DFT results

We ran PET-OMat-S (machine-learned potential) on ScTi2InN (P4/mmm) and found that its bulk modulus is 129 GPa. When Pd5Mn2Sb (I4/mmm) is calculated with GGA-PBEsol (remark: not the ground state), the bulk modulus is 165 GPa. We ran r2SCAN meta-GGA on Ga2AlSb2P (Imm2) and found that its bulk modulus is 64 GPa. When La2MgAg4Zn3 (P-4m2) is calculated with r2SCAN meta-GGA, the bulk modulus is 69 GPa. We ran r2SCAN+rVV10 on PdSb2F12 (P-1) and found that its bulk modulus is 23 GPa. When SrHCl (P4/nmm) is calculated with r2SCAN+rVV10, the bulk modulus is 45 GPa. When cubic BaSnO3 (Pm-3m) is calculated with MS2, the bulk modulus is 144 GPa. In experiments on it, the bulk modulus is 145.87 GPa (cubic, ceramic, 298 K, about 95% dense, derived from measured E and G). When Ni2CuSn (I4/mmm) is calculated with GGA-PBEsol, the bulk modulus is 174 GPa. We ran r2SCAN+rVV10 on C12H14N4O4Zn (C2/c) and found that its bulk modulus is 17 GPa. We ran HSE03 on CaCu2AgZn2 (P-3m1) and found that its bulk modulus is 59 GPa. We ran r2SCAN meta-GGA on Y3MgAgAu2In2 (Amm2) and found that its bulk modulus is 83 GPa. We ran r2SCAN meta-GGA on TiMo3Fe8 (P3m1) and found that its bulk modulus is 182 GPa. When SrHPO3·H2O (P21/c) is calculated with r2SCAN+rVV10, the bulk modulus is 45 GPa. When GaBP2 (P3m1) is calculated with GGA-PBEsol, the bulk modulus is 110 GPa. When K3SbSe3 (P213) is calculated with r2SCAN+rVV10, the bulk modulus is 17 GPa. When C5H5NICl (P-1) is calculated with r2SCAN+rVV10, the bulk modulus is 11 GPa. When C8H10CdK2N2 (C2/c) is calculated with r2SCAN+rVV10, the bulk modulus is 11 GPa. When Tl2SiTe3 (P-1) is calculated with r2SCAN+rVV10, the bulk modulus is 17 GPa. We ran r2SCAN meta-GGA on BaCoRuAs2 (I-4m2) and found that its bulk modulus is 86 GPa. We ran r2SCAN meta-GGA on HfVGa (I4/mmm) and found that its bulk modulus is 131 GPa. We ran r2SCAN meta-GGA on VNi15Al4 (P4/mmm) and found that its bulk modulus is 210 GPa. We ran r2SCAN meta-GGA on Mg3Ru3Ge2Si (P-62m) and found that its bulk modulus is 145 GPa. We ran DFT-LDA on Cs2SnCl4Br2 (I4/mmm) and found that its bulk modulus is 19 GPa. When Rb2NiF5 (P4/mmm) is calculated with r2SCAN+U, the bulk modulus is 28 GPa.